DFT results

## K₅Cr₂S₆ [Cc, monoclinic]
r2SCAN+rVV10 results
magnetic moment: 0.00 μB/formula unit

## CaB₆O₄N₄ [Pbcn, orthorhombic]
HSE06 results
magnetic moment: 0.00 μB/formula unit